Computed values

Within PBEsol, Ca$_4$AsSeSCl (space group I$\bar{4}$m2, no. 119) (uniaxially strained by +1% along [100]) (remark: doubtful) is found to have a static relative permittivity of 13.4.
Mg2GaAl3C4 (space group P-3m1) was studied in HSE06, where its average volume per atom equals 11.5 Å^3/atom.
CuNbTe2 (space group P21/m) was studied in PBEsol+DMFT at 600 K with a fixed double counting, where its minimum of the magnetic-ion character at the VBM and at the CBM (DMFT, 0 if gapless or if the gap is set by a wide band) equals 0.00 %.
Ni$_6$AlGe (space group P4/mmm, no. 123) was studied in r2SCAN, where its optical reflectivity R at 450 nm equals 62 %, its optical reflectivity R at 550 nm equals 68 %, its optical reflectivity R at 633 nm equals 69 % and its optical reflectivity R at 650 nm equals 69 %.
Within HSE06 with spin–orbit coupling, holes in γ-Y$_2$Si$_2$O$_7$ is found to have a S (900 K, doping 1e+18 cm⁻³) of 826 μV/K, a S (900 K, doping 1e+19 cm⁻³) of 628 μV/K, a S (900 K, doping 1e+20 cm⁻³) of 430 μV/K and a S (900 K, doping 1e+21 cm⁻³) of 236 μV/K.
Within r2SCAN, BaPdZn$_3$ (space group Pm$\bar{3}$m, no. 221) is found to have a unit-cell edge length a of 4.891 Å, a crystallographic density D$_x$ of 6.243 g/cm³, a ⟨d$_{NN}$⟩ of 2.648 Å, a shortest bond length from Zn to its first coordination sphere of 2.446 Å and a maximum distance from Zn to its first-shell neighbors of 2.446 Å.
VRu6Ga5 (space group Immm) was studied in r2SCAN, where its interband ε$_2$ averaged over 800–2500 nm equals 32.
Within r²SCAN+rVV10, C8H16BaN4O9S2 (space group P-1) is found to have a formation energy relative to the convex hull of 99 meV per atom, a cohesive energy per atom of 4.59 eV atom⁻¹ and a crystallographic density D$_x$ of 2.17 g/cm³.